First-principles data

With DFT (r2SCAN), we obtain for NbVGe₄ [C2/m] an interband ε2 (0.5 eV) of 24, an interband ε2 (0.75 eV) of 25, an interband ε2 (1 eV) of 26, an interband ε2 (1.25 eV) of 29, an interband ε2 (1.5 eV) of 32 and an interband ε2 (2 eV) of 24.

Calculations on Rb2(HTe)(SeH) [Pm] with r2SCAN+rVV10 yield an energy above hull of 43 meV/atom, a cohesive energy of 2.65 eV/atom, a density of 3.39 g/cm³ and a formation energy with spin-orbit coupling of -0.720 eV/atom.